We ran PBEsol on Ge₂N₂O (Cc) and found that its unit cell volume is 266.5 Å³ and its number of formula units Z is 4.
We ran r²SCAN on RbSm₂CuS₄ (Cmcm) and found that its unit cell volume (32 atoms) is 785.6 Å³.
We ran r²SCAN on CdZn₄S₅ (R3m) and found that its unit cell volume (hexagonal axes, 30 atoms) is 619.5 Å³ and its volume per atom is 20.65 Å³.
When La₆Rh₂IrPt (R3) is calculated with r²SCAN, the unit cell volume (hexagonal axes) is 905.7 Å³, the number of formula units Z is 3 and the volume per atom is 30.19 Å³.
When zinc-blende InSb is calculated with PBE, the unit cell volume is 288.7 Å³ and the number of atoms in the cell is 8.
We ran r²SCAN on CsRbSc₂O₄ (P6̄m2) and found that its unit cell volume is 123.1 Å³ and its number of atoms in the cell is 8.
We ran HSE06 on Li₂SiSe₂S (Cmc2₁) and found that its unit cell volume (24 atoms) is 520.8 Å³.
We ran vdW-DF3-opt2 on TiV2C2 (Immm) and found that its unit cell volume is 109.7 Å³, its number of formula units Z is 2 and its volume per atom is 10.97 Å³.
We ran r²SCAN on CdZn₃S₃Se (R3m) and found that its unit cell volume (hexagonal axes) is 520.9 Å³ and its number of formula units Z is 3.
When LiAlSe₂ (P3̄m1) is calculated with AM05, the unit cell volume is 73.98 Å³ and the number of atoms in the cell is 4.
We ran r²SCAN on BaMg3Pt2 (C2/m) and found that its unit cell volume (Z = 6) is 817.9 Å³ and its volume per atom is 22.72 Å³.
We ran N12 on SrSn₂Te₃ (C2/m) and found that its unit cell volume (Z = 2) is 402.3 Å³.
We ran PBE on MnFeSb₂ (P3̄m1) and found that its unit cell volume (4 atoms) is 73.64 Å³ and its volume per atom is 18.41 Å³.
We ran MEAM (force field) on MnFe2Ni9 (P4/mmm) and found that its unit cell volume is 135.0 Å³ and its number of formula units Z is 1.
When Sc₃S₄ (Cmmm) is calculated with r2SCAN+rVV10, the unit cell volume is 275.8 Å³ and the number of formula units Z is 2.
We ran r²SCAN on NaLa₂Cu₃P₃ (P6₃/mmc) and found that its unit cell volume (18 atoms) is 349.2 Å³ and its volume per atom is 19.40 Å³.